Simulation summary

When trigonal Co<sub>2</sub>Ga<sub>2</sub>Se<sub>5</sub> [P-3m1, #164] is calculated with BEEF-vdW, the net moment is 0.22 μB/atom.

When orthorhombic Cs<sub>2</sub>TcP<sub>2</sub> [Ibam, #72] is calculated with r2SCAN+rVV10, the net moment is 0.04 μB/atom.

We ran r²SCAN on AcPb3 [R-3m] and found that its net moment is 0.00 μB/atom.

We ran r²SCAN on cubic Pt [Im-3m, #229] and found that its net moment is 0.00 μB/atom.

When the (001) surface of monoclinic FrVTe<sub>2</sub> [C2/c, #15] (t<sub>film</sub> = 5.6 Å) is calculated with PBEsol, the net moment is 0.50 μB/atom.

When WCo7 [Fm-3m] (+2% biaxial strain in the (001) plane) is calculated with r²SCAN, the net moment is 1.13 μB/atom.

We ran r²SCAN on orthorhombic PbRuO<sub>3</sub> [Pnma, #62] (at 6 gigapascals) and found that its net moment is 0.39 μB/atom.

We ran r2SCAN+U on Li4Cr3Sn2V3O16 [P1] and found that its net moment is 0.00 μB/atom.